Calculations on cubic Hg2Nb2O7 (space group Fd-3m, cubic) with PBE yield a volume of the unit cell (Z = 8) of 1175 Å³. Calculations on monoclinic KTlBi2S4 (space group P2/m, monoclinic) with r2SCAN+rVV10 yield a volume of the unit cell of 214.2 Å³ and a number of atoms in the cell of 8. With GFN1-xTB (tight binding), we obtain for monoclinic SiGe (space group Cm, monoclinic) a volume of the unit cell of 369.2 Å³ and a number of formula units Z of 8. With optB88-vdW, we obtain for monoclinic HfPtS4 (space group P2/m, monoclinic) a volume of the unit cell (6 atoms) of 124.8 Å³.